Task: estimate the DFT (r2SCAN) result for hexagonal YMn3Au2 (No. 191).
Answer: mean atomic volume 19 Å3/atom

Task: estimate the DFT (r2SCAN) result for LaAl3(BO3)4 (R32).
Answer: effective mass of electrons 9.40 m_0

Q: What does DFT (r2SCAN) give for tetragonal MgP2 (No. 96)?
A: The strongest IR peak position is 286 cm⁻¹, the band strength A of the most intense IR absorption is 153 km/mol, the total infrared intensity is 630 km/mol and the highest LO frequency of the IR-active modes is 466 cm⁻¹.

Q: What does HSE06 + SOC give for free carriers (electrons) in monoclinic Cu2HgSnSe2S2 (No. 5)?
A: The Seebeck coefficient (1e+18 cm⁻³ doping, 600 K) is -272 μV K⁻¹ and the Seebeck coefficient (1e+19 cm⁻³ doping, 600 K) is -120 μV K⁻¹.

Task: estimate the hybrid DFT (HSE06) result for KNaNdNbO5 (P4/nmm) (remark: 4f levels left out).
Answer: calculated VBM–CBM gap 4.9 eV

Q: What does r²SCAN shifted to the HSE06 gap + SOC give for tetragonal AgInGeTe4 (No. 82)?
A: The refractive index in the long-wavelength limit is 3.29, the electronic contribution to the dielectric constant is 10.8, the refractive index n (λ = 589 nm) is 3.82, the long-wavelength birefringence is 0.023, the birefringence Δn at 589 nm is 0.149 and the direct absorption edge (α = 1 μm⁻¹) is 1.29 eV.

Q: What does hybrid DFT (HSE06) give for tetragonal BaMgPb (No. 129)?
A: The near-Fermi-level density of states (DOS, window half-width ≈ 0.2 eV) is 0.087 states/eV per atom, the isotropic shear modulus μ (Hill approximation) is 20.95 GPa, the VRH-averaged elastic modulus E is 50.91 GPa, the second-order elastic constant C11 is 63.36 GPa, the second-order elastic constant C12 is 12.26 GPa and the second-order elastic constant C13 is 18.29 GPa.

Task: estimate the DFT (r2SCAN) result for tetragonal Fe5Pt4Au (No. 123).
Answer: reflectance at 450 nm 56 %, reflectance at 550 nm 59 %, reflectance at 633 nm 57 % and reflectance at 650 nm 57 %